Cs3RbCd2Cl8 in No. 164 / r2SCAN+rVV10 / electron density of states mass: 0.48 m_e / effective density of conduction states at 300 K: 8.2e+18 per cm³ / distance to the next conduction band: 1.01 eV / hole mass: 4.4 m_e / hole density of states mass: 6.3 m_e / effective density of valence states at 300 K: 4e+20 per cm³
disodium tin hexahydroxide (Na2Sn(OH)6) in No. 148 / r2SCAN+rVV10 / electron density of states mass: 0.45 m_e / effective density of conduction states at 300 K: 7.5e+18 per cm³ / distance to the next conduction band: 4.16 eV / hole mass: 8.1 m_e / hole density of states mass: 20 m_e / effective density of valence states at 300 K: 2.2e+21 per cm³
HfSnO4 in No. 88 / DFT-r2SCAN / electron density of states mass: 0.42 m_e / effective density of conduction states at 300 K: 6.8e+18 per cm³ / distance to the next conduction band: 1.52 eV / hole mass: 3.6 m_e / hole density of states mass: 7.5 m_e / effective density of valence states at 300 K: 5.2e+20 per cm³
SrYNpO6 in No. 163 / DFT-r2SCAN / electron density of states mass: 36 m_e / effective density of conduction states at 300 K: 5.5e+21 per cm³ / distance to the next conduction band: 0.00 eV / hole mass: 5.1 m_e / hole density of states mass: 8.0 m_e / effective density of valence states at 300 K: 5.7e+20 per cm³
CuFe3(PO4)4 in Pm / r2SCAN+U / electron density of states mass: 4.4 m_e / effective density of conduction states at 300 K: 2.3e+20 per cm³ / distance to the next conduction band of its spin: 0.02 eV / hole mass: 6.0 m_e / hole density of states mass: 4.5 m_e / effective density of valence states at 300 K: 2.4e+20 per cm³
SrLaAgS3 in No. 62 / r2SCAN+rVV10 / electron density of states mass: 1.6 m_e / effective density of conduction states at 300 K: 5e+19 per cm³ / distance to the next conduction band: 0.00 eV / hole mass: 1.3 m_e / hole density of states mass: 2.0 m_e / effective density of valence states at 300 K: 7e+19 per cm³
Sr2PoBr2 in No. 164 / r2SCAN+rVV10 / electron density of states mass: 0.53 m_e / effective density of conduction states at 300 K: 9.7e+18 per cm³ / distance to the next conduction band: 0.60 eV / hole mass: 1.3 m_e / hole density of states mass: 2.9 m_e / effective density of valence states at 300 K: 1.3e+20 per cm³
tetragonal strontium tin oxide in No. 140 / DFT-r2SCAN / electron density of states mass: 0.30 m_e / effective density of conduction states at 300 K: 4.2e+18 per cm³ / distance to the next conduction band: 3.49 eV / hole mass: 2.1 m_e / hole density of states mass: 8.8 m_e / effective density of valence states at 300 K: 6.5e+20 per cm³
CsDyMnS3 in No. 63 / r2SCAN+rVV10 / electron density of states mass: 3.3 m_e / effective density of conduction states at 300 K: 1.5e+20 per cm³ / distance to the next conduction band of its spin: 0.05 eV / hole mass: 4.9 m_e / hole density of states mass: 7.8 m_e / effective density of valence states at 300 K: 5.5e+20 per cm³
Rb(H2SO4)(HSO4) in No. 14 / DFT-r2SCAN / electron density of states mass: 0.54 m_e / effective density of conduction states at 300 K: 1e+19 per cm³ / distance to the next conduction band: 0.86 eV / hole mass: 19 m_e / hole density of states mass: 14 m_e / effective density of valence states at 300 K: 1.4e+21 per cm³
Na2Pd(SeO4)2 in P-1 / DFT-r2SCAN / electron density of states mass: 8.4 m_e / effective density of conduction states at 300 K: 6.1e+20 per cm³ / distance to the next conduction band: 1.80 eV / hole mass: 16 m_e / hole density of states mass: 15 m_e / effective density of valence states at 300 K: 1.5e+21 per cm³
C6H6AsBrO3 in No. 14 / r2SCAN+rVV10 / electron density of states mass: 9.1 m_e / effective density of conduction states at 300 K: 6.9e+20 per cm³ / distance to the next conduction band: 0.00 eV / hole mass: 5.2 m_e / hole density of states mass: 7.5 m_e / effective density of valence states at 300 K: 5.2e+20 per cm³